Compound  Space group  System  Functional  Remark  Result
alpha-quartz SiO2  P3221  C on O's site next to P on Si's site  DFT-r2SCAN  the host may rearrange around C_O–P_Si(+3); C_O–P_Si(+3) may not be converged  charge-state transition level (3+/+) referenced to the VBM -0.01 eV
Zr6Si  P21/m  -  DFT-r2SCAN  -  site magnetic moment (max.) 0.30 μ_B; magnetisation μ_0M 0.00 T; absolute value of the spin polarization at E_F 0.00 %; lowest energy among non-FM spin configurations, referenced to FM -9 meV per magnetic atom
Ca2Ni4Ge3P  P4mm  -  DFT-r2SCAN  -  ε_2 at 0.5 eV excluding the intraband (Drude) term 46; ε_2 at 0.75 eV excluding the intraband (Drude) term 27; ε_2 at 1 eV excluding the intraband (Drude) term 16; ε_2 at 1.25 eV excluding the intraband (Drude) term 13; ε_2 at 1.5 eV excluding the intraband (Drude) term 11; ε_2 at 2 eV excluding the intraband (Drude) term 7.5
P63/mmc Dy(10-10) on F-43m ZnSe(100)  -  -  r2SCAN+rVV10 with HSE06 band edges  this method failed a lab check: a barrier's change between two metals on one substrate; 4f levels left out  electron injection barrier 0.918 eV; hole injection barrier 1.42 eV
Sn3GeSe8  P-3m1  -  DFT (LDA)  doubtful: it includes the strain energy of another functional's geometry  enthalpy of formation -0.3 eV per atom
Ca2MgMoN4  Pmn21  holes  r2SCAN + SOC  -  maximum PF/τ at 300 K 7.4 ×10¹⁰ W/(m K² s); maximum PF/τ at 600 K 16 ×10¹⁰ W/(m K² s); maximum PF/τ at 900 K 19 ×10¹⁰ W/(m K² s)
Co3AuNi4  Cm  -  DFT-r2SCAN  -  total magnetic moment per atom 1.1 Bohr magnetons per atom
Hg2ZnS3  P3m1  hole transport  HSE06 + SOC  -  maximum PF/τ at 300 K 9.5 ×10¹⁰ W/(m K² s); maximum PF/τ at 600 K 21 ×10¹⁰ W/(m K² s); maximum PF/τ at 900 K 33 ×10¹⁰ W/(m K² s)